Cs2SiH2F4 in C2/m, No. 12
functional: r2SCAN meta-GGA
volume of the conventional unit cell (18 atoms): 309.4 Å³
volume per atom: 17.19 Å³